- silver aluminum telluride [I$\bar{4}$2d, no. 122], Ti$_{\mathrm{Al}}$ defect, 10% Ti: HSE06 hybrid DFT lattice constant a 6.377 Å, lattice constant c 12.19 Å, mean distance from the doped site to its 4 nearest neighbours 2.697 Å, change in volume per atom 0.525 %
- rubidium dodecahydro-closo-dodecaborate [Fm$\bar{3}$, no. 202]: r2SCAN meta-GGA electrons per atom (filled shells, Rb 4p) 6.0, band centre from the valence band top (filled shells, Rb 4p) -8.55 eV, electrons per atom (filled shells, B 2p) 2.4, band centre from the valence band top (filled shells, B 2p) -2.13 eV, electrons per atom (filled shells, H 1s) 1.0, band centre from the valence band top (filled shells, H 1s) -2.32 eV
- Hf(0001) [P6$_{3}$/mmc]/CdP$_{2}$(100) [Pna2$_{1}$] interface: r2SCAN+rVV10 (remark: this method failed a lab check: work of separation) work of separation 2.14 J/m²
- Te$_{3}$SeO$_{8}$(001) [P$\bar{1}$]/BaBr$_{2}$(101) [Pnma] junction: r2SCAN+rVV10 with HSE06 band edges valence offset (film less substrate) 0.21 eV, conduction offset (film less substrate) -1.07 eV